Simulation summary

[r2SCAN meta-GGA] LaNiRhIn [Pmma]: quadrupole coupling size (Ni) = 14.4 MHz, highest NQR line (Ni) = 7.22 MHz, field gradient Vzz (Rh) = -8.61 ×10²¹ V/m², field gradient's asymmetry (Rh) = 0.68, field gradient Vzz (In) = 9.83 ×10²¹ V/m², field gradient's asymmetry (In) = 0.45
[r2SCAN+rVV10] KCsBr2F2 [I4mm]: quadrupole coupling size (K) = 1.62 MHz, highest NQR line (K) = 0.808 MHz
[r2SCAN+rVV10] InNaK2P2 [Ibam]: quadrupole coupling size (Na) = 2.12 MHz, highest NQR line (Na) = 1.07 MHz, field gradient Vzz (In) = 0.80 ×10²¹ V/m², field gradient's asymmetry (In) = 0.58, quadrupole coupling size (In) = 14.8 MHz, highest NQR line (In) = 2.41 MHz
[r2SCAN meta-GGA] Hf2TaPd [P4/mmm]: quadrupole coupling size (Ta) = 2150 MHz, highest NQR line (Ta) = 461 MHz, field gradient Vzz (Pd) = -8.54 ×10²¹ V/m², field gradient's asymmetry (Pd) = 0.00, quadrupole coupling size (Pd) = 136 MHz, highest NQR line (Pd) = 40.9 MHz